Formula  Space group  Functional  Result
hexagonal KNbTe2  P6_3/mmc  r2SCAN+rVV10  unit cell volume (Z = 2) 222.8 Å³
tetragonal CoGa3  P4_2/mnm  DFT-r2SCAN  unit-cell volume (16 atoms) 244.5 Å³; volume per atom 15.28 Å³
Mg5RhCu  Cmcm  DFT-r2SCAN  conventional cell volume (28 atoms) 520.5 Å³
tetragonal CuNiSn  P4_2/mmc  DFT-HSE06  cell volume (6 atoms) 97.39 Å³
triclinic Al23B50  P-1  DFT-r2SCAN  conventional cell volume (Z = 1) 624.2 Å³
hexagonal ScAlB4  P6/mmm  r2SCAN+rVV10  conventional cell volume 109.9 Å³; number of formula units Z 2
rhombohedral Sc8Sn3GeSe4  R-3m  PET-OMAD-S (machine-learned potential)  unit cell volume (hexagonal axes) 1031 Å³; number of formula units Z 3
tetragonal NaBiNb2O6  P4mm  DFT-PBE  unit cell volume 134.0 Å³; number of atoms in the cell 10